Calculated properties

Task: estimate the MS0 result for Ti2CO [P4/mmm].
Answer: volume of the unit cell 39.68 Å³ and number of formula units Z 1

Task: estimate the WC result for Ni2Ge [P63/mmc].
Answer: volume of the unit cell 68.79 Å³ and number of formula units Z 2

Task: estimate the AM05 result for B1 PbSe.
Answer: volume of the conventional unit cell 228.8 Å³, number of atoms in the cell 8 and volume per atom 28.60 Å³

Task: estimate the PBEsol result for D022 Pt3V [I4/mmm].
Answer: volume of the conventional unit cell (8 atoms) 114.9 Å³